First-principles data

LaBiAl<sub>2</sub>O<sub>6</sub> (lanthanum bismuth aluminum oxide) in P4/mmm by SevenNet-0 (machine-learned potential) → volume of the conventional unit cell (Z = 1) 109.4 Å³
TiTe<sub>2</sub> (titanium telluride) in P6<sub>3</sub>mc by rev-vdW-DF2 → volume of the conventional unit cell (6 atoms) 161.9 Å³
Hf2Os4SnGe in R-3m by r²SCAN → volume of the conventional unit cell (hexagonal axes) 384.7 Å³, number of atoms in the cell 24
AsNa<sub>2</sub>PZn<sub>2</sub> in P-4m2 by HSE → volume of the conventional unit cell (6 atoms) 118.7 Å³, volume per atom 19.78 Å³